Simulation summary

Compound	Symmetry	Theory	Result
GaAl4As5	No. 8	GFN1-xTB (tight binding)	conventional cell volume 442.8 Å³; number of formula units Z 2
Sr2AuO3	No. 12	DFT (r2SCAN)	volume of the unit cell 389.3 Å³; number of formula units Z 4